Computed values

spinel zinc gallate in Fd3̄m, V_Zn center, at the chemical potential limit most favorable to the defect
functional: r2SCAN with HSE06 band edges
formation energy at the VBM for charge state +4: 1.09 eV
formation energy at the VBM for charge state +3: 1.62 eV
formation energy at the VBM for charge state +2: 2.24 eV
formation energy at the VBM for charge state -1: 5.99 eV
formation energy at the VBM for charge state -2: 7.94 eV

Zr₂IrSi in P2₁/m
functional: DFT-r2SCAN
Drude plasma frequency: 3.75 eV
Fermi-surface rms average of v_F: 3.41 ×10⁵ m/s
figure of merit ρ_0λ: 13.6 ×10⁻¹⁶ Ω m²
smallest intraband plasma frequency: 2.77 eV
ω_p,max: 4.32 eV
best-axis ρλ: 10.4 ×10⁻¹⁶ Ω m²

CdCN₂ (cadmium cyanamide) in C2/m
functional: DFT-PBEsol
lattice constant a: 6.123 Å
cell length b: 3.535 Å
c-axis lattice parameter: 5.257 Å
theoretical density: 4.827 g/cm^3
mean distance to the closest neighbouring atom: 1.517 Å
average nearest-neighbor distance around Cd (CN = 6): 2.361 Å

m-tantalum trisulfide
functional: r2SCAN+rVV10
C44: 40.5 GPa
C55: 27.6 GPa
C66: 23.7 GPa
C15: 4.6 GPa
C25: 6.7 GPa
C35: 12.5 GPa

molybdenum diselenide (0001) [P6₃/mmc]/lithium iodide (100) [Fm3̄m] interface
functional: r2SCAN+rVV10 with HSE06 band edges
E_v(MoSe₂) - E_v(LiI): 0.827 eV
E_c(MoSe₂) - E_c(LiI): -2.74 eV

KMgPO4 in P21/c
functional: DFT-HSE06
calculated VBM–CBM gap: 6.5 eV

Cu2TiS3 in C2/m
functional: r2SCAN with spin–orbit coupling
remark: The undoped crystal's own electrons and holes change the coefficient by 10 μV/K or more up to 10¹⁹ per cm³ at 600 K and up to 10²⁰ at 900 K, and the second set's often at heavier doping and lower temperature too. Those values hang on the gap, and on giving electrons and holes the same relaxation time. r2SCAN usually makes a gap too narrow
S (undoped, third-best conducting axis, 300 K): 604 μV K⁻¹
S (undoped, third-best conducting axis, 600 K): 323 μV K⁻¹
S (undoped, third-best conducting axis, 900 K): 235 μV K⁻¹

C10H22O2 in P21/c
functional: r2SCAN+rVV10
hole effective mass along b: 6.2 m₀
m_h* along a: 9.3 m₀
hole effective mass perpendicular to the ab plane: 13 m₀

NiPtAl2 in P4/mmm
functional: DFT-r2SCAN
DOS at E_F: 0.36 per eV per atom

Sc₃PtAl₃Sn₂ in P6̄2m
functional: DFT-r2SCAN
DOS at E_F: 0.53 per eV per atom

Ba₂Zr₇O₁₆ in R3̄, Cl_O center, 18f site at (0.01, 0.27, 0.96)
functional: r2SCAN with HSE06 band edges
remark: further charges may be stable
emission FWHM at 300 K for hole capture in charge state 0: 0.63 eV

MgRhSn₂ in Cmcm
functional: DFT-r2SCAN
DOS at E_F: 0.32 per eV per atom

TaVSn in Imma
functional: DFT-r2SCAN
bulk resistivity at room temperature: 55 μΩ-cm

interface between ErAu and β-Ga₂O₃(100)
functional: r2SCAN with HSE06 band edges
remark: this method failed its lab check; 4f levels left out
p-type Schottky barrier height: 4.15 eV

Au₂Zn₃Cu₃ in Pmmm, 1/1 SL
functional: LAK
remark: doubtful: it includes the strain energy of another functional's geometry
formation energy per atom: -0.1 eV per atom

C16H17ClO2Sn in Cc
functional: r2SCAN+rVV10 shifted to the HSE06 gap
direct absorption onset at α = 1 μm⁻¹: 5.45 eV
calculated onset–gap separation (E_onset − E_gap): 0.03 eV
direct absorption onset at α = 10 μm⁻¹: 5.53 eV
direct optical absorption coefficient α at λ = 589 nm: 0.00 per μm
ideal PCE at 0.5 μm absorber thickness (direct transitions only): 0.0 %

Cu₂CdSnTe₂S₂ in Fmm2
functional: r2SCAN+rVV10
formation energy per atom: -0.3 eV per atom

C₈H₆CdClN₃O₃S in P2₁
functional: r2SCAN+rVV10
in-plane conduction-band effective mass: 14 m₀
DOS effective mass m_d* of the conduction band: 12 m₀
effective density of states for electrons at T = 300 K: 1.1e+21 cm^-3
ΔE to next CB: 0.00 eV
hole mass: 4.5 m₀
in-plane effective mass of holes: 3.1 m₀

HfTiRh₄Zn₂ in P4/mmm
functional: DFT-r2SCAN
intensity reflection coefficient at 450 nm: 51 %
intensity reflection coefficient at 550 nm: 39 %
intensity reflection coefficient at 633 nm: 54 %
intensity reflection coefficient at 650 nm: 55 %

CuZn in C2/m
functional: DFT-r2SCAN
real permittivity ε′ at 633 nm: -14
Im(ε) at 633 nm: 6.5

Rb₂SrCdBi₂ in P4̄m2
functional: PET-OMAD-S (machine-learned potential)
bulk modulus: 17 GPa

RaSc₂(SeO₃)₄ in P1̄
functional: DFT-r2SCAN
V/N: 16 Å³ per atom

La₃BiCu₂O₈ in P4mm
functional: r2SCAN+U
average Bader volume per La atom: 17.7 Å3
average Bader volume per Bi atom: 17.4 Å3
average Bader volume per Cu atom: 12.3 Å3
average Bader volume per O atom: 13.0 Å3

TaNiP(001) slab in Pnma, top layer Ta, then P
functional: DFT-r2SCAN
Δz of surface Ta (positive away from the slab center): -0.15 Å

BaCo6As4 in I4/mmm
functional: DFT-r2SCAN
formation energy per atom: -0.3 eV per atom

GeO₂ (germanium dioxide) in I4₁/amd, (100) surface plane
functional: DFT-r2SCAN
surface formation energy: 1.1 J/m^2

Mg₂CdS₃ in Fdd2
functional: r2SCAN+rVV10
net magnetization: 0.0 μB/atom

zinc(0001) [P6₃/mmc] grown on zinc selenide (110) [F4̄3m]
functional: r2SCAN+rVV10
remark: this method failed a lab check: work of separation
W_sep: 0.318 J/m^2

CaRuCu₂ in R3m
functional: r2SCAN+rVV10
calculated VBM–CBM gap: 0.0 eV

CsMn₄O₈ in C2/m
functional: r2SCAN+U
bulk modulus: 54 GPa

La₂OSeF₂ in R3̄m, V_O center
functional: DFT-HSE06
remark: further charges may be stable
ε(2−/1−) − E_v: 3.61 eV
E_c − ε(2−/1−): 0.15 eV

Zr₅Sb₃P in P6₃/mcm
functional: DFT-r2SCAN
formation energy per atom: -1.0 eV per atom